Calculated properties

Calculations on LaMnAl11O19 [P6_3mc, hexagonal] with r2SCAN+U yield a bulk modulus of 206 GPa.
With DFT (r2SCAN), we obtain for Cu6AlSi [Pmm2] a bulk modulus of 158 GPa.
With DFT (r2SCAN), we obtain for ordered Hf0.5Zr1.5Pd [P4mm, tetragonal] a bulk modulus of 133 GPa.
Calculations on LaFeCoB2 [I-4m2, tetragonal] with DFT (PBEsol) yield a bulk modulus of 142 GPa.
With PET-MAD-S 1.6+D3(BJ) (machine-learned potential), we obtain for Ga2Al4P3Sb3 [P-4m2] a bulk modulus of 65 GPa.
Calculations on TlSbP2S6 [P2_1, monoclinic] with r2SCAN+rVV10 yield a bulk modulus of 22 GPa.
With r2SCAN+rVV10, we obtain for schafarzikite-type MgSb2O4 a bulk modulus of 61 GPa.
With SevenNet-0 (machine-learned potential), we obtain for ordered In0.75Ga0.25P0.5Sb0.5 [R3m, rhombohedral] a bulk modulus of 42 GPa.
Calculations on CsRbC2 [Pnma] with DFT (r2SCAN) yield a bulk modulus of 18 GPa.
With DFT (r2SCAN), we obtain for HfCu4Al8 [I4/mmm, tetragonal] a bulk modulus of 126 GPa.
Calculations on Cu3InGa2Te6 [Cm, monoclinic] with DFT (PBEsol) yield a bulk modulus of 53 GPa.
With DFT (PBEsol), we obtain for RbAsTe2 [R3m, rhombohedral] a bulk modulus of 32 GPa.
With DFT (r2SCAN), we obtain for LaAgBiO [P4/nmm] a bulk modulus of 62 GPa.
With DFT (r2SCAN), we obtain for NbNi5Zn2 [I4/mmm, tetragonal] a bulk modulus of 195 GPa.
Calculations on Sr3Fe2ZrO9 [P-3m1] with r2SCAN+U yield a bulk modulus of 160 GPa.
Calculations on CoRuAg14 [Cmmm, orthorhombic] with PET-OMat-S (machine-learned potential) yield a bulk modulus of 96 GPa.
With DFT (r2SCAN), we obtain for LaTa3O6 [P6322] a bulk modulus of 173 GPa.
Calculations on CaMgZn [P4/nmm, tetragonal] with DFT (r2SCAN) yield a bulk modulus of 37 GPa.
With PET-OMat-S (machine-learned potential), we obtain for KRb2YI6 [R-3, rhombohedral] a bulk modulus of 9 GPa.
With DFT (r2SCAN), we obtain for Li5Fe4CoAs5 [P4/n, tetragonal] a bulk modulus of 51 GPa.
With DFT (r2SCAN), we obtain for CaGe4O9 [C2, monoclinic] a bulk modulus of 127 GPa.
Calculations on CuRhSnS4 [Imma, orthorhombic] with DFT (r2SCAN) yield a bulk modulus of 96 GPa.
Calculations on ordered Cs0.5Rb0.5ScHf3N5 [Pm, monoclinic] with DFT (r2SCAN) yield a bulk modulus of 166 GPa.
With r2SCAN+U, we obtain for MnAuO3 [P2_1/m, monoclinic] a bulk modulus of 86 GPa.